Computed values

Crystal; Space group; Functional; Remark; Total spin moment per formula unit [μB]
GaPd₂Mn; No. 225; r2SCAN+SOC; another spin order may be lower; 4.36
PtSc₂Si; No. 38; DFT-r2SCAN; -; 0.00
VNbTi; No. 129; DFT-r2SCAN; -; 0.00
RbFeSe2; C2/c; DFT (LDA); -; 0.00
LiCu2Br3; Imm2; DFT-r2SCAN; -; 0.00
CaFe2O4-type Ti₂NaO₄; -; r2SCAN+U; -; 1.00
Mn₂SmSi₂; No. 139; DFT-r2SCAN; other calculations of this phase find no net moment; 9.95
KCaNi4P4; P4/mmm; DFT-r2SCAN; -; 0.00
K2SnCl4·H2O; Pnma; r2SCAN+rVV10; -; 0.00
Ga₅Mn₂; No. 127; DFT-r2SCAN; -; 5.15
Hf₄Sc₂LiNaS₁₂; No. 8; DFT-r2SCAN; -; 0.00
Sr2AgAl7; P4mm; DFT-r2SCAN; -; 0.00
Fe₃Lu₄B₆; No. 12; DFT-PBE; -; 0.00
Be₃CdHgSe₅; No. 20; DFT-r2SCAN; -; 0.00
CoCuBaF₇; No. 5; PBE+U; -; 0.00
CrGaSe₃; No. 160; r2SCAN+rVV10; the magnetic order is undecided; 3.0